Simulation summary

Formula  Space group  System  Method  Result
MoNi3  Pmmn  +1.2% biaxial strain in the (010) plane  DFT (PBEsol)  density of states N(E) averaged over approximately EF ± 0.2 eV 0.742 states/eV per atom; E_strain 4.554 meV atom⁻¹; avg. in-plane stress (+ = tension) 5.555 GPa
MgCu3B  Amm2  -  DFT (r2SCAN)  density of states N(E) averaged over approximately EF ± 0.2 eV 0.346 states/eV per atom; unscreened plasma energy averaged over polarisation directions 6.442 eV; mean ρ0 × λ over crystal directions 9.588 10⁻¹⁶ Ω m²
Zn4YMg  #191  -  MS2  density of states N(E) averaged over approximately EF ± 0.2 eV 0.497 states/eV per atom
AuTiCl6  #2  -  MS0  density of states N(E) averaged over approximately EF ± 0.2 eV 0.146 states/eV per atom; spin polarization near the Fermi level 11.35 %; maximum site-projected spin moment 0.364 Bohr magnetons
(10-10)-oriented PdPt2La3Mg3 surface  #189  19.8 Å slab  DFT (PBEsol)  density of states N(E) averaged over approximately EF ± 0.2 eV 0.812 states/eV per atom
Ni3Pd2Co2  #8  sheared by +1.5% between the [010] and [100] axes  DFT (r2SCAN)  density of states N(E) averaged over approximately EF ± 0.2 eV 0.885 states/eV per atom; spin polarization near the Fermi level -72.41 %; maximum site-projected spin moment 2.072 Bohr magnetons
Ni2CoPtSi2  #99  constrained to the PtPdNi2Si2 lattice  DFT (r2SCAN)  density of states N(E) averaged over approximately EF ± 0.2 eV 0.191 states/eV per atom; spin polarization near the Fermi level -17.36 %; maximum site-projected spin moment 1.241 Bohr magnetons
(100)-oriented W8Nb surface  #139  19.0 Å slab  DFT (r2SCAN)  density of states N(E) averaged over approximately EF ± 0.2 eV 0.571 states/eV per atom
1T-niobium(IV) telluride  #164  uniaxially strained by -1% along [1-100]  rVV10  density of states N(E) averaged over approximately EF ± 0.2 eV 0.717 states/eV per atom; average band velocity magnitude at EF 4.122 10⁵ m/s; E_strain 0.678 meV atom⁻¹; uniaxial tensile stress (negative in compression) -0.815 GPa
(100)-oriented AlGaMn4 surface  #65  5.8 Å slab  HISS  density of states N(E) averaged over approximately EF ± 0.2 eV 0.282 states/eV per atom; maximum site-projected spin moment 4.040 Bohr magnetons
PbMoV2  #40  -  hybrid DFT (HSE06)  density of states N(E) averaged over approximately EF ± 0.2 eV 0.236 states/eV per atom
AgSrGe3  #107  -  DFT (PBEsol)  density of states N(E) averaged over approximately EF ± 0.2 eV 0.263 states/eV per atom
SnSiTe3  #162  two-dimensional crystal, number of layers: 1  r2SCAN+rVV10  density of states N(E) averaged over approximately EF ± 0.2 eV 0.409 states/eV per atom
In2PbS2Te2  #160  -  rVV10  density of states N(E) averaged over approximately EF ± 0.2 eV 0.345 states/eV per atom
Sc3TiN4  Cmmm  -  hybrid DFT (HSE06)  density of states N(E) averaged over approximately EF ± 0.2 eV 0.143 states/eV per atom; shear modulus (VRH average) 188.4 GPa; Hill Young's modulus EH 447.9 GPa; Poisson's ratio νH in the Hill approximation 0.189; polycrystalline longitudinal elastic wave velocity vl 10.29 km s⁻¹; transverse sound velocity vt of the polycrystalline aggregate 6.371 km s⁻¹
V3TaP2  #107  -  DFT (r2SCAN)  density of states N(E) averaged over approximately EF ± 0.2 eV 0.676 states/eV per atom
NbIrP  P-62m  on the lattice of ZrIrP  DFT (PBEsol)  density of states N(E) averaged over approximately EF ± 0.2 eV 0.674 states/eV per atom
CuP  #63  constrained to the RuP lattice  DFT-LDA  density of states N(E) averaged over approximately EF ± 0.2 eV 0.399 states/eV per atom
Sc3SeP2  #71  -  mBEEF  density of states N(E) averaged over approximately EF ± 0.2 eV 0.294 states/eV per atom
Cu4Mg4ScCa  #2  -  PBEsol+U+SOC  density of states N(E) averaged over approximately EF ± 0.2 eV 0.566 states/eV per atom
IrLu5LaSe2  #38  -  r2SCAN+SOC  density of states N(E) averaged over approximately EF ± 0.2 eV 0.692 states/eV per atom
AgAuIn2  P4/mmm  at 10 GPa  r2SCAN-L  density of states N(E) averaged over approximately EF ± 0.2 eV 0.269 states/eV per atom
MnSi2  Fm-3m  -  DFT (PBEsol)  density of states N(E) averaged over approximately EF ± 0.2 eV 0.811 states/eV per atom; average band velocity magnitude at EF 4.097 10⁵ m/s; spin polarization near the Fermi level -25.17 %; maximum site-projected spin moment 1.348 Bohr magnetons
BiPd3  #59  -  r2SCAN+rVV10  density of states N(E) averaged over approximately EF ± 0.2 eV 0.476 states/eV per atom